BZO (BaZrO3) (I4/mcm, no. 140), Zr self-interstitial
functional: r2SCAN with HSE06 band edges
remark: further charges may be stable
zero-phonon transition energy for hole capture by the q = +3 defect: 3.55 eV
relaxation energy E_rel (hole capture, initial charge +3): 1.61 eV
average phonon energy for hole capture in charge state +3: 31 meV
lower bound on the Huang–Rhys factor S for hole capture in charge state +3: 51.8
classical nonradiative hole-trapping barrier (defect charge +3 before capture): 0.59 eV
photoluminescence peak energy for radiative recombination of a valence-band hole with the defect in charge state +3: 1.95 eV

In2Ir4SrGe4 (I-42m, no. 121)
functional: r²SCAN
shear modulus: 84.3 GPa
modulus of elasticity in tension: 212 GPa
transverse contraction ratio: 0.26
density: 10.8 g/cc
bulk modulus of elasticity: 145 GPa
universal anisotropy index (5G_V/GR + KV/KR − 6): 0.23